We ran r2SCAN on AgLaZn₂ (Cmcm, No. 63) and found that its La 5d projected DOS at the Fermi level (states/eV per La atom) is 1.25, its La 4f projected DOS at the Fermi level (states/eV per La atom) is 0.13, its Ag 4d projected DOS at the Fermi level (states/eV per Ag atom) is 0.048 and its Zn 3d projected DOS at the Fermi level (states/eV per Zn atom) is 0.010.
We ran r2SCAN on BaPd₅Sb₃ (Cmcm, No. 63) and found that its Ba 5d projected DOS at the Fermi level (states/eV per Ba atom) is 0.38, its Pd 4d projected DOS at the Fermi level (states/eV per Pd atom) is 0.29, its Sb 5s projected DOS at the Fermi level (states/eV per Sb atom) is 0.040 and its Sb 5p projected DOS at the Fermi level (states/eV per Sb atom) is 0.48.
We ran r2SCAN on HfSc₃Zr (C2/m, No. 12) and found that its Sc 3d projected DOS at the Fermi level (states/eV per Sc atom) is 1.16, its Hf 5d projected DOS at the Fermi level (states/eV per Hf atom) is 1.09 and its Zr 4d projected DOS at the Fermi level (states/eV per Zr atom) is 1.07.
We ran r2SCAN on CeSn3 (Pm-3m) and found that its Ce 5d projected DOS at the Fermi level (states/eV per Ce atom) is 0.41, its Ce 4f projected DOS at the Fermi level (states/eV per Ce atom) is 1.10, its Sn 5s projected DOS at the Fermi level (states/eV per Sn atom) is 0.077 and its Sn 5p projected DOS at the Fermi level (states/eV per Sn atom) is 0.40.
We ran r2SCAN on Ga₅In (Immm, No. 71) and found that its In 5s projected DOS at the Fermi level (states/eV per In atom) is 0.12, its In 5p projected DOS at the Fermi level (states/eV per In atom) is 0.21, its Ga 4s projected DOS at the Fermi level (states/eV per Ga atom) is 0.056 and its Ga 4p projected DOS at the Fermi level (states/eV per Ga atom) is 0.24.
When Mg₅NiPt₆ (Immm, No. 71) is calculated with r2SCAN, the Ni 3d projected DOS at the Fermi level (states/eV per Ni atom) is 1.11 and the Pt 5d projected DOS at the Fermi level (states/eV per Pt atom) is 0.22.
We ran r2SCAN on Sc2MnRh9 (P4/mmm) and found that its Sc 3d projected DOS at the Fermi level (states/eV per Sc atom) is 0.29, its Mn 3d projected DOS at the Fermi level (states/eV per Mn atom) is 0.36 and its Rh 4d projected DOS at the Fermi level (states/eV per Rh atom) is 0.80.
We ran r2SCAN on CaInNi₄ (F-43m, No. 216) and found that its Ca 3d projected DOS at the Fermi level (states/eV per Ca atom) is 0.10, its Ni 3d projected DOS at the Fermi level (states/eV per Ni atom) is 0.71, its In 5s projected DOS at the Fermi level (states/eV per In atom) is 0.068 and its In 5p projected DOS at the Fermi level (states/eV per In atom) is 0.16.